Simulation summary

Crystal & Space group & Case & Theory & Remark & Result \\
\hline
Zr2TaFe6 & R-3m & - & r²SCAN & - & V/N 14.5 Å3/atom \\
LaSb2O4I & P4/mmm & - & r2SCANh & - & V/N 18.3 Å3/atom \\
InTiTaO$_6$ (11-22) surface & #149 & - & r²SCAN & - & γ$_{surf}$ 1.07 J/m^2 \\
In$_2$Ga$_4$SeS$_5$ & #8 & under +3.6% shear between [010] and [100] & rev-vdW-DF2 & - & calculated smallest valence-to-conduction band gap at the same k-point 0.835 eV \\
YBO$_3$ & #63 & - & r²SCAN & - & NN B–O separation 1.44 Å; NN Y–O separation 2.25 Å \\
Ca$_2$ZnN$_2$ (110) surface & #139 & - & r²SCAN & - & γ$_{surf}$ 0.69 J/m^2 \\
BaTe2O6 & Cmcm & - & r2SCAN+rVV10 & - & V/N 14.5 Å3/atom \\
La$_3$CuGaSe$_7$ & #173 & - & r2SCAN+rVV10 & - & V/N 25.2 Å3/atom \\
La$_6$CBi$_2$ & #225 & - & r2SCAN+rVV10 & - & magnetic moment per atom 0.32 μB/atom \\
AuPS4 & P-1 & O on S's site, site 2i at 0.19 0.77 0.48 & r2SCAN+rVV10 with HSE06 band edges & - & (0/−) charge transition level above the VBM 1.85 eV; (0/−) charge transition level below the CBM 0.02 eV \\
MgZn2(AsO4)2 & P21/c & N on O's site, site 4e at 0.21 0.57 0.14 & r2SCAN with HSE06 band edges & further charges may be stable & (0/−) charge transition level above the VBM 2.80 eV; (0/−) charge transition level below the CBM 2.09 eV \\
V6AlAs & Pm-3 & - & r²SCAN & - & calculated electronic band gap 0.00 eV \\
Zr5Co2SiGe3 & P3m1 & - & GGA-PBEsol & - & magnetic moment per atom 0.08 μB/atom \\
AcO & #164 & - & r2SCAN+rVV10 & - & formation enthalpy -2.99 eV/atom \\
PbP$_7$ & #14 & - & r²SCAN & - & electron effective mass m$_e$* at 6° from a 0.40 m_e; effective mass of electrons along the crystallographic b axis 1.1 m_e; electron mass 6° off the ab-plane normal 1.3 m_e \\
KAgF$_4$ & #140 & - & r²SCAN & - & NN Ag–F separation 1.92 Å; NN K–F separation 2.68 Å \\
Cr$_5$Ge$_3$C & #193 & - & r²SCAN & - & density of states at the Fermi level 0.60 per eV per atom \\
ScPd$_4$Sn & #12 & - & r²SCAN & - & bulk modulus K 147 GPa \\
Pa(SeO$_3$)$_2$F & #15 & - & r2SCAN shifted to the HSE06 gap & - & n(0) 1.89; high-frequency dielectric constant ε$_∞$ 3.57; index of refraction at 589 nm 1.94; static electronic birefringence 0.093; birefringence Δn at 589 nm 0.106; ν$_d$ 26 \\
C$_{10}$H$_{18}$O$_4$Pb & #2 & positive charge carriers (holes) & HSE06 with spin–orbit coupling & - & maximum power factor per unit relaxation time (PF/τ) at 300 K 6.8 ×10¹⁰ W/(m K² s); maximum power factor per unit relaxation time (PF/τ) at 600 K 9.4 ×10¹⁰ W/(m K² s); maximum power factor per unit relaxation time (PF/τ) at 900 K 9.7 ×10¹⁰ W/(m K² s) \\
Ca$_3$In$_2$As$_4$ & #58 & electron transport & r2SCAN with spin–orbit coupling & The undoped crystal's own electrons and holes change the coefficient by 10 μV/K or more up to 10¹⁸ per cm³ at 900 K, and the second set's often at heavier doping and lower temperature too. Those values hang on the gap, and on giving electrons and holes the same relaxation time. r2SCAN usually makes a gap too narrow. HSE06 gives these bands a gap of 0.82 eV & (S²σ/τ)_max at T = 300 K subject to abs(S) ≥ 100 μV/K 6.9 ×10¹⁰ W/(m K² s) \\
KScSiSe$_4$ & #11 & - & r2SCAN+rVV10 shifted to the HSE06 gap & - & calculated excess of the optical onset over the energy gap 0.32 eV; direct-transition absorption onset at α = 10 × 10⁴ cm⁻¹ 3.38 eV; direct absorption coefficient at 589 nm 0.00 per μm; maximum theoretical PV efficiency for a 0.5-micrometer-thick absorber (direct absorption only) 9.8 % \\
Tl2Pb2Te3 & C2/m & - & r2SCAN+rVV10 shifted to the HSE06 gap & - & n(0) 4.08; high-frequency dielectric constant ε$_∞$ 16.7; index of refraction at 589 nm 5.86; static electronic birefringence 0.470; birefringence Δn at 589 nm 1.667; direct-transition absorption onset at α = 1 × 10⁴ cm⁻¹ 1.45 eV \\
tetragonal HoCo2Si2 & I4/mmm & - & r²SCAN & - & phonon cutoff energy 52 meV \\